| Crystal | Symmetry | Method | Remark | Static dielectric constant | observed |
|---|---|---|---|---|---|
| cubic In₄SnS₄ | Pa-3, No. 205 | HSEsol | - | 11.1 | - |
| monoclinic KPrPdO₃ | C2/m, No. 12 | DFT-r2SCAN | - | 12.8 | - |
| InScZnO4 | R3m | DFT-PBEsol | - | 13.6 | - |
| MgCd4S5 | R3m | r2SCAN and r2SCAN+rVV10 | - | 8.2 | - |
| tetragonal SrGeP₂ | I-42d, No. 122 | DFT-PBEsol | doubtful | 19.7 | - |
| rhombohedral CsNa₂LaI₆ | R3, No. 146 | DFT-r2SCAN | - | 6.8 | - |
| PbHfO3 | Pbam | HSE06+D3 | - | 80.0 | static permittivity = 390 (300 K, at 100 kHz) |
| V2O3F | Cmcm | r2SCAN+U and HSE06 | - | 12.1 | - |